Calculated properties

formula & space group & theory & result \\
\hline
La2Ni4ZnAl3 & P-4m2 & r²SCAN & volume of the conventional unit cell 175.1 Å³; number of formula units Z 1 \\
K$_{4}$ScPu$_{3}$O$_{12}$ & I4/m, no. 87 & r2SCAN+U & unit-cell volume (Z = 2) 591.6 Å³ \\
AlO & I4/mmm, no. 139 & r²SCAN & volume of the conventional unit cell 101.8 Å³; number of atoms in the cell 8 \\
YCu$_{2}$Al$_{3}$ & P6/mmm, no. 191 & r²SCAN & unit cell volume 98.52 Å³; number of formula units Z 1; volume per atom 16.42 Å³ \\
Bi$_{2}$NiO$_{5}$ & P2$_{1}$/c, no. 14 & r2SCAN+U+rVV10 & conventional cell volume 444.8 Å³; number of formula units Z 4 \\
ZrNb$_{2}$Cd & P4$_{2}$/mmc, no. 131 & HSE & volume of the conventional unit cell (8 atoms) 155.3 Å³ \\
åkermanite (Ca$_{2}$MgSi$_{2}$O$_{7}$) & - & r2SCAN+rVV10 & unit cell volume 301.7 Å³; number of formula units Z 2; volume per atom 12.57 Å³ \\
MgO & P6$_{3}$/mmc, no. 194 & r²SCAN & unit cell volume 74.88 Å³; number of formula units Z 4 \\
Mg$_{2}$InTaO$_{6}$ & R3, no. 146 & r²SCAN & cell volume (hexagonal axes, 30 atoms) 337.8 Å³ \\
WMoO$_{6}$ & Imma, no. 74 & r²SCAN & volume of the conventional unit cell 450.6 Å³; number of formula units Z 4; volume per atom 14.08 Å³ \\
HfNiGa & P$\bar{6}$2m, no. 189 & r²SCAN & conventional cell volume 136.4 Å³; number of atoms in the cell 9 \\
YAl & Cmcm & r²SCAN & volume of the unit cell (8 atoms) 204.6 Å³; volume per atom 25.57 Å³ \\
VFe$_{2}$Al & P4/mmm, no. 123 & PET-OMat-S (machine-learned potential) & unit cell volume (4 atoms) 46.74 Å³ \\
ZnSb$_{2}$SeSCl$_{2}$ & Cm, no. 8 & r²SCAN & cell volume V 372.4 Å³; number of formula units Z 2 \\
InScO$_{2}$ & R$\bar{3}$m, no. 166 & optB86b-vdW & cell volume (hexagonal axes, 12 atoms) 185.2 Å³ \\
NaPtTl$_{2}$F$_{6}$ & I4/mmm, no. 139 & GGA-PBEsol & unit cell volume (20 atoms) 317.2 Å³ \\
BaAuNiGa & R3m, no. 160 & MACE-MPA-0 (machine-learned potential) & unit cell volume (hexagonal axes) 295.8 Å³; number of formula units Z 3 \\
Ti$_{2}$Ta$_{2}$C$_{3}$ & C2/m, no. 12 & PET-OMAD-S (machine-learned potential) & volume of the conventional unit cell (Z = 2) 165.8 Å³ \\
Hf$_{3}$FeRu$_{4}$ & P4/mmm, no. 123 & r²SCAN & volume of the conventional unit cell 127.9 Å³; number of atoms in the cell 8 \\
Nb$_{4}$Pd & C2/m, no. 12 & r²SCAN & unit cell volume (Z = 2) 172.7 Å³ \\
WHfO$_{4}$ & P2$_{1}$3, no. 198 & r²SCAN & volume of the unit cell (24 atoms) 244.1 Å³ \\
Zr$_{2}$H$_{3}$S$_{2}$ & R$\bar{3}$m, no. 166 & r²SCAN & unit cell volume (hexagonal axes, 21 atoms) 290.4 Å³ \\
ZnO & F$\bar{4}$3m, no. 216 & GGA-PBE & unit cell volume (Z = 4) 98.64 Å³ \\
vacancy-ordered double perovskite Cs$_{2}$SnBr$_{6}$ & Fm$\bar{3}$m, no. 225 & r²SCAN & cell volume 1323 Å³; number of formula units Z 4 \\